Compound & Symmetry & Functional & States at the Fermi level [per eV per atom] \\
\hline
KHgAs & P63/mmc & r²SCAN+rVV10 & 0.032 \\
cubic Ta$_4$Fe$_7$Ge$_6$ & Im$\bar{3}$m, cubic & DFT (r2SCAN) & 0.41 \\
orthorhombic Ti$_2$VSn & Ama2, orthorhombic & DFT (r2SCAN) & 0.74 \\
tetragonal La$_6$PdZn & I4/mmm, tetragonal & DFT (r2SCAN) & 0.95 \\
monoclinic Ba$_3$Sn$_2$Sb$_4$ & C2/m, monoclinic & r²SCAN+rVV10 & 0.21 \\
monoclinic Ca$_2$AgGe$_2$ & C2/m, monoclinic & DFT (r2SCAN) & 0.32 \\
orthorhombic Cu$_2$Cr$_3$NbS$_8$ & Pmna, orthorhombic & DFT (r2SCAN) & 0.019 \\
orthorhombic ScMgGa$_2$ & Cmcm, orthorhombic & DFT (r2SCAN) & 0.41 \\
Zr6Os7Ga16 & Fm-3m & DFT (r2SCAN) & 0.41 \\
orthorhombic Ba$_3$Pd$_3$Sn & Cmcm, orthorhombic & DFT (r2SCAN) & 0.60 \\
tetragonal TiRh$_4$Zn$_2$Ge & P4/mmm, tetragonal & DFT (r2SCAN) & 0.26 \\
orthorhombic HfZrFe$_{10}$ & Pmmm, orthorhombic & DFT (r2SCAN) & 0.48 \\